First-principles data

| Crystal | Method | Remark | Result |
|---|---|---|---|
| Al(100)/LiC(011) junction, coincidence cell 4 | r2SCAN+rVV10 | this method failed a lab check: work of separation | work of separation 0.461 J/m² |
| R-3m Cs2O(10-14) on Pm-3m KMnF3(100) | r2SCAN+rVV10 | - | work of separation 1.29 J/m²; shortest distance across 1.96 Å; interface dipole -1.92 eV |
| PdHg(110)/TiAl(101) junction | r2SCAN+rVV10 | - | work of separation 2.89 J/m²; shortest distance across 2.43 Å; contact potential 0.12 eV |
| R-3m Ba2PCl(10-14) on Pnma Ca3AsN(100) | r2SCAN+rVV10 | - | work of separation 0.598 J/m²; shortest distance across 2.77 Å; interface dipole 0.457 eV |
| Sn(100)/YGe3(010) junction | r2SCAN+rVV10 | - | work of separation 1.91 J/m²; shortest distance across 3.10 Å; contact potential 1.33 eV |
| P42/mnm FeF2(001) on Fm-3m Li3Sb(100) | r2SCAN+rVV10 | - | work of separation 1.67 J/m²; shortest distance across 1.85 Å; interface dipole 0.476 eV |
| Ru7B3(0001)/NaTmS2(0001) junction | r2SCAN+rVV10 | this method failed a lab check: work of separation | work of separation 1.38 J/m² |
| PtS2(0001)/ZnAl2S4(111) junction | r2SCAN+rVV10 | - | work of separation 0.68 J/m²; shortest distance across 2.47 Å; interface dipole -0.14 eV |
| MnAl(001)/cubic ZnS(100) junction, coincidence cell 2 | r2SCAN+rVV10 | this method failed a lab check: work of separation | work of separation 2.20 J/m² |
| YScO3(001)/KTaO3(110) junction | r2SCAN+rVV10 | - | work of separation 2.91 J/m²; shortest distance across 1.99 Å; interface dipole -0.36 eV |
| TaIr3(111)/rhombohedral LaAlO3(0001) junction, coincidence cell 3 | r2SCAN+rVV10 | this method failed a lab check: work of separation | work of separation 1.57 J/m² |
| Ni(111) on KMgF3(110) (cubic perovskite structure) | r2SCAN+rVV10 | this method failed a lab check: a work of adhesion's change between two substrates | work of separation 0.63 J/m²; work of adhesion (at most twice the metal's surface energy) 0.63 J/m²; contact angle 138 degrees |
| Pbcn W2C(010) on Pca21 ZrO2(110) | r2SCAN+rVV10 | this method failed a lab check: work of separation | work of separation 2.85 J/m² |
| Si2CN4(100)/cubic CdSe(110) junction | r2SCAN+rVV10 | - | work of separation 0.612 J/m²; shortest distance across 2.23 Å; interface dipole 0.212 eV |
| Na(100)/Cu3Ge(001) junction | r2SCAN+rVV10 | - | work of separation 1.25 J/m²; shortest distance across 2.71 Å; contact potential -2.05 eV |
| Cmcm ZrGe2(021) on P63/mcm Zr5Al3C(10-10) | r2SCAN+rVV10 | - | work of separation 2.63 J/m²; shortest distance across 2.34 Å; contact potential 0.0139 eV |
| PbTe(100)/ScAlCO(01-12) junction | r2SCAN+rVV10 | - | work of separation 0.509 J/m²; shortest distance across 2.53 Å |
| TiAl3(112)/Ta2O5(100) junction | r2SCAN+rVV10 | this method failed a lab check: work of separation | work of separation 1.63 J/m² |
| orthorhombic BaTiO3(100)/YNiSb(100) junction | r2SCAN+rVV10 | - | work of separation 1.64 J/m²; shortest distance across 1.80 Å; interface dipole 0.25 eV |
| Pmmm KAuO2(011) on P42/mnm TiO2(110) | r2SCAN+rVV10 | - | work of separation 1.46 J/m²; shortest distance across 2.16 Å; interface dipole -1.69 eV |
| Au(100)/BaCO3(101) junction, coincidence cell 2 | r2SCAN+rVV10 | this method failed a lab check: work of separation | work of separation 0.497 J/m² |
| HgCdTe2(100) [zincblende (110)]/BeO(11-20) junction | r2SCAN+rVV10 | - | work of separation 0.24 J/m²; shortest distance across 3.25 Å; interface dipole -0.09 eV |
| interface between Re(0001) and Sr-terminated SrZrO3(101) | r2SCAN+rVV10 | this method failed a lab check: a work of adhesion's change between two substrates | work of separation 1.15 J/m²; work of adhesion (at most twice the metal's surface energy) 1.15 J/m²; contact angle 130 degrees |
| R-3m AgScO2(0001) on 6H SiC(0001)B | r2SCAN+rVV10 | - | work of separation 2.91 J/m²; shortest distance across 1.68 Å; interface dipole -3.15 eV |